orthorhombic Y2TiCo2 (space group Immm, #71) was studied in r2SCAN+SOC, where its MAE per unit volume equals 0.080 MJ/m³ and its magnetic anisotropy energy (MAE) equals 0.016 meV per magnetic atom. Within r2SCAN+SOC, negative charge carriers (e⁻) in orthorhombic Y2Ru3Ge5 (space group Ibam, #72) (remark: The undoped crystal's own electrons and holes change the coefficient by 10 μV/K or more up to 10²¹ per cm³ at 300 K, up to 10²¹ at 600 K and up to 10²¹ at 900 K, and the second set's often at heavier doping and lower temperature too. Those values, of which some even have their sign reversed, hang on the overlap, and on giving electrons and holes the same relaxation time. HSE06 gives these bands no gap) is found to have a highest power factor normalised by the relaxation time at 300 K of 3.8 ×10¹⁰ W/(m K² s), a highest power factor normalised by the relaxation time at 600 K of 1.4 ×10¹⁰ W/(m K² s) and a highest power factor normalised by the relaxation time at 900 K of 0.12 ×10¹⁰ W/(m K² s). Within r2SCAN+D3(BJ), monoclinic TiMoReS6 (space group Cm, #8) (under 1.5 GPa pressure) is found to have a minimum optical phonon frequency ω_min at the Γ point (imaginary modes negative) of 117.6 cm^-1. Within r2SCAN+rVV10, monoclinic Tl2AgUS4 (space group P2/m, #10) is found to have an absolute local spin moment on U including SOC of 1.09 μ_B and a total spin magnetic moment with spin-orbit coupling of 0.92 μB per formula unit.